According to r²SCAN, YPuAs2 [R-3m] has an E_hull of 3 meV per atom, an atomisation energy per atom of 4.90 eV atom⁻¹, a density of states at the Fermi level of 0.09 per eV per atom, an unrenormalised electronic heat capacity coefficient of 0.84 mJ/(mol K²), a D_calc of 7.84 g/cm³ and an E_form (SOC) of -1.616 eV atom⁻¹.